Within r²SCAN+rVV10, CsCuO2 (space group Fd-3m) is found to have a volume of the conventional unit cell (Z = 8) of 583.0 Å³.